Computed values

At the PBEsol level, Pd substituting for Li in LiMnBO3 (P-6) (1 in 6) (remark: not the ground state) shows a total magnetization of the cell of 29 μB and a largest single-site spin moment (m_max) of 4.160 μB.